First-principles data

Sc2Rh3Ga9 (space group C2/c) by r2SCAN => ρ 7.72 g/cm3, energy above the lowest-energy combination of other phases -37 meV/atom, E$_{coh}$ per atom 4.26 eV atom⁻¹, Fermi-level density of states 0.31 per eV per atom
SmCoO3 (space group Pnma) by r2SCAN+U shifted to the HSE06 gap => refractive index at 589 nm for light polarized along a 2.54, refractive index n$_b$ at 589 nm 2.51, refractive index for 589 nm light polarised parallel to the c-axis 2.54
Mn$_2$RuAg (space group No. 123) by r2SCAN => formation enthalpy -0.07 eV atom⁻¹
Y$_8$C$_3$OS$_4$ (space group No. 166) by r2SCAN => G-modulus 80.2 GPa, Young's modulus E 195 GPa, Poisson's ratio (μ) 0.21, ρ 4.99 g/cm3, bulk modulus −V(∂P/∂V) 113 GPa, universal anisotropic index 0.16
Cu$_2$CdSnTe$_3$S (space group No. 8) by HSE06 + SOC => electrical conductivity divided by relaxation time (undoped, third-best conducting axis, 300 K) 4.9e-06 ×10¹⁸ per Ω m s, electrical conductivity divided by relaxation time (undoped, third-best conducting axis, 600 K) 0.0068 ×10¹⁸ per Ω m s, electrical conductivity divided by relaxation time (undoped, third-best conducting axis, 900 K) 0.10 ×10¹⁸ per Ω m s
Na3NdHo2Se6 (space group C2/m) by r2SCAN+rVV10 => b-axis hole mass m$_h$,b 0.64 mₑ, hole mass along the a-axis 0.65 mₑ, hole effective mass perpendicular to the ab plane 2.1 mₑ
InCr$_5$Se$_8$ (space group No. 12) by r2SCAN => average net Bader charge per In atom 0.71 e, average net Bader charge per Cr atom 1.25 e, average net Bader charge per Se atom -0.87 e
ScMg$_4$Cu$_5$ (space group No. 123) by r2SCAN => interband part of Im ε(ω) at a photon energy of 0.5 eV 116, interband part of Im ε(ω) at a photon energy of 0.75 eV 41, interband part of Im ε(ω) at a photon energy of 1 eV 20, interband part of Im ε(ω) at a photon energy of 1.25 eV 15, interband part of Im ε(ω) at a photon energy of 1.5 eV 14, interband part of Im ε(ω) at a photon energy of 2 eV 12
Na$_6$CoS$_4$ (space group No. 186), at 300 K by r2SCAN => phonon frequency below which 50% of the heat is carried for a grain size of 100 nm 52 cm^-1, phonon frequency below which 90% of the heat is carried for a grain size of 100 nm 153 cm^-1
Ni$_2$RuPtAl$_4$ (space group No. 166) by r2SCAN => CIELAB lightness 76, a* value 6, b* value 12, C* (CIELAB color) 13
MgZn(CN$_2$)$_2$ (space group No. 122) by r2SCAN+rVV10 => volume 13.2 Å³ per atom
Sc$_5$Fe$_2$Cu (space group No. 140) by r2SCAN => electron occupation of the 3d subshell per scandium atom 1.9, Sc 3d-band center vs. E$_F$ (occupied states) -1.49 eV, electron occupation of the 3d subshell per iron atom 6.9, Fe 3d-band center vs. E$_F$ (occupied states) -2.36 eV, electron occupation of the 3d subshell per copper atom 9.7, Cu 3d-band center vs. E$_F$ (occupied states) -3.29 eV
AgAlTeS (space group Cc), electrons by HSE06 + SOC => (PF/τ)_max (300 K) 1.7 ×10¹⁰ W/(m K² s), (PF/τ)_max (600 K) 5.9 ×10¹⁰ W/(m K² s), (PF/τ)_max (900 K) 16 ×10¹⁰ W/(m K² s)
MgLa2 (space group Cmcm), +0.5% biaxial strain in the (001) plane by r2SCAN => volume 34.2 Å³ per atom
Al$_6$Si$_5$ (space group No. 167), +1% uniaxial strain along [0001] by LDA => harmonic mean of the directional hole effective masses 0.340 mₑ, E(ε) − E(0) 0.855 meV/atom, uniaxial stress (tension positive) 1.475 GPa
Ca4SrO5 (space group I4/m) by DD-r2SCANH => computed band gap 6.59 eV
YTc$_2$Ge$_2$ (space group No. 139) by r2SCAN => volume 18.1 Å³ per atom
film of orthorhombic TaVO$_5$(100) on orthorhombic AlInN$_2$(110) [wurtzite (10-10)] by r2SCAN+rVV10 => work per unit area to separate the interface into two free surfaces 0.77 J m-2, closest atomic contact across the interface 1.84 Å, interfacial dipole 0.85 eV
MgTeO$_3$ (space group No. 62) by r2SCAN => closest Te–O contact distance 1.89 Å, closest Mg–O contact distance 2.08 Å
GaAlB2P4 (space group Amm2), -3% biaxial strain in the (001) plane by PBEsol+D3(BJ) (remark: doubtful: the gap is so narrow that the bands may be crossed or inverted) => computed band gap 0.03 eV
PtOF$_2$ (space group No. 29), interstitial Pt by r2SCAN+rVV10 with HSE06 band edges (remark: further charges may be stable) => (2+/3+) defect level above the top of the valence band 0.46 eV, (2+/3+) defect level below the bottom of the conduction band 1.96 eV
Hf$_3$Sn (space group No. 139) by r2SCAN => plasma frequency 3.93 eV, RMS Fermi velocity 4.93 ×10⁵ m/s, ρλ 16.4 ×10⁻¹⁶ Ω m², ħω_p,min 3.48 eV, maximum plasma frequency 4.14 eV, figure of merit ρλ along the optimal transport axis 15.6 ×10⁻¹⁶ Ω m²
Zn$_2$SnTe$_4$ (space group No. 111) by r2SCAN+rVV10 => volume 31.5 Å³ per atom
ScTiCo4 (space group F-43m) by PET-OMat-S (machine-learned potential) => min. optical phonon freq. at Γ (imag. as negative) 126.8 cm^-1
Na$_2$NpGeO$_6$ (space group No. 84) by r2SCAN => neptunium site moment 0.84 μB
KNa$_2$GaO$_3$ (space group No. 62) by r2SCAN => ion-clamped dielectric constant 2.82, ionic contribution to the dielectric constant 10.3, index of refraction 1.68, birefringence 0.022, reflectance R (hν < E$_g$) 0.064, α$_e$ 9.10 Å³ per formula unit
CuTi3S6 (space group R-3) by r2SCAN => average interband ε₂ between 800 and 2500 nm 10
Y$_3$TiPd$_{12}$ (space group No. 123) by r2SCAN => mean Bader atomic volume of yttrium 13.1 Å^3, mean Bader atomic volume of titanium 9.8 Å^3, mean Bader atomic volume of palladium 18.0 Å^3
NaBiGeS$_3$ (space group No. 11) by r2SCAN+rVV10 => b-axis hole mass m$_h$,b 0.39 mₑ, [101] hole mass 1.1 mₑ, m$_h$* (21° from a) 3.9 mₑ
bilayer with AlOCl on top of phosphorene by r2SCAN+rVV10 => interfacial binding energy (E$_b$) 12.7 meV/Å², interlayer separation 3.46 Å, interfacial dipole -0.130 eV
LaRhP (space group No. 109), -0.8% uniaxial strain along [110] by PBEsol => volume 19.9 Å³ per atom
Rb3CoRh2S6 (space group C2/m) by r2SCAN => formation enthalpy -0.85 eV atom⁻¹